DFT results

r²SCAN gives the (1 0 0) surface plane of CaBe2Ge2-type As₂BaPt₂ a WF of 3.6 eV.